At the PBEsol + spin-orbit coupling level, AuBa (Pnma) shows a ρa(300 K) of 78 uOhm cm, a b-axis resistivity at 300 K of 46 uOhm cm and a resistivity parallel to c at 300 K of 62 uOhm cm.